We ran r²SCAN+rVV10 on PO2 (space group #8) and found that its energy relative to competing phases is 40 meV atom⁻¹.
We ran r²SCAN on WOs2 (space group #11) and found that its energy relative to competing phases is 38 meV atom⁻¹.
We ran r²SCAN+rVV10 on Ba2SnOS3 (space group #40) and found that its energy relative to competing phases is 18 meV atom⁻¹.
When LiV2ReO9 (space group #85) is calculated with r²SCAN, the energy relative to competing phases is 39 meV atom⁻¹.
When K4Li3Be3(BF4)F12 (space group #218) is calculated with r²SCAN+rVV10, the energy relative to competing phases is 28 meV atom⁻¹.
We ran r²SCAN on Rb13S2 (space group #148) and found that its energy relative to competing phases is 58 meV atom⁻¹ and its total density of states (TDOS) at E_F is 0.63 per eV per atom.
When Pd3In (space group Pm-3m) is calculated with r²SCAN, the energy relative to competing phases is 30 meV atom⁻¹ and the total density of states (TDOS) at E_F is 0.75 per eV per atom.
When CeNF (space group #129) is calculated with r²SCAN+rVV10, the energy relative to competing phases is -54 meV atom⁻¹.
When Li4BeTeBr4 (space group #156) is calculated with r²SCAN, the energy relative to competing phases is 33 meV atom⁻¹.
When Ag2RuNbO6 (space group #5) is calculated with r²SCAN, the energy relative to competing phases is 34 meV atom⁻¹.
We ran PBE on CsFeSiO4 (space group #173) and found that its energy relative to competing phases is -21 meV atom⁻¹.
We ran r²SCAN on CaAuPb (space group #216) and found that its energy relative to competing phases is 16 meV atom⁻¹ and its total density of states (TDOS) at E_F is 0.67 per eV per atom.
When La2CoO4 (space group #139) is calculated with r²SCAN+U, the energy relative to competing phases is 21 meV atom⁻¹.
We ran PBE on Ta4Os4Ir5Pt3 (space group #111) and found that its energy relative to competing phases is 13 meV atom⁻¹.
We ran r²SCAN on Y3Ru3SiAs2 (space group P-62m) and found that its energy relative to competing phases is 49 meV atom⁻¹ and its total density of states (TDOS) at E_F is 0.21 per eV per atom.
When NiFeO(PO4) (space group #15) is calculated with r²SCAN+U, the energy relative to competing phases is 12 meV atom⁻¹.
When manganese dioxide (space group #10) is calculated with r²SCAN+U, the energy relative to competing phases is 30 meV atom⁻¹.
We ran r²SCAN on AuCrS2 (space group #194) and found that its energy relative to competing phases is -61 meV atom⁻¹.
We ran r²SCAN on molybdenum difluoride dioxide (space group #9) and found that its energy relative to competing phases is 25 meV atom⁻¹.
When Sr2Pt (space group #225) is calculated with r²SCAN, the energy relative to competing phases is -2 meV atom⁻¹ and the total density of states (TDOS) at E_F is 0.10 per eV per atom.
We ran r²SCAN+rVV10 on Na3PO4 (space group Cmcm) and found that its energy relative to competing phases is 34 meV atom⁻¹.
We ran r²SCAN+rVV10 on PbAl3Te4 (space group #164) and found that its energy relative to competing phases is 67 meV atom⁻¹.
We ran r²SCAN+rVV10 on Ba2PdUO6 (space group #12) and found that its energy relative to competing phases is 25 meV atom⁻¹.
We ran r²SCAN on ScMgPt2 (space group #123) and found that its energy relative to competing phases is 41 meV atom⁻¹, its E_coh per atom is 5.37 eV per atom and its total density of states (TDOS) at E_F is 0.39 per eV per atom.
When ordered Mg2.5Cd0.5As2 (space group #156) is calculated with r²SCAN+rVV10, the energy relative to competing phases is 20 meV atom⁻¹.
When SiS2OF6 (space group #1) is calculated with r²SCAN+D4, the energy relative to competing phases is 164 meV atom⁻¹.
We ran r²SCAN on ZnMn2O3 (space group #9) and found that its energy relative to competing phases is 13 meV atom⁻¹.
We ran r²SCAN on LiMgCdIn (space group F-43m) and found that its energy relative to competing phases is 32 meV atom⁻¹ and its total density of states (TDOS) at E_F is 0.29 per eV per atom.
We ran r²SCAN+rVV10 on CuGeSiP3 (space group Cc) and found that its energy relative to competing phases is 2 meV atom⁻¹ and its E_coh per atom is 4.14 eV per atom.
We ran r²SCAN on Au2In3Sb (space group #122) and found that its energy relative to competing phases is 49 meV atom⁻¹ and its total density of states (TDOS) at E_F is 0.32 per eV per atom.
When Ga2SiBr6 (space group #2) is calculated with r²SCAN+D4, the energy relative to competing phases is 63 meV atom⁻¹.
We ran r²SCAN+rVV10 on CuFe2O2F4 (space group #14) and found that its energy relative to competing phases is 20 meV atom⁻¹.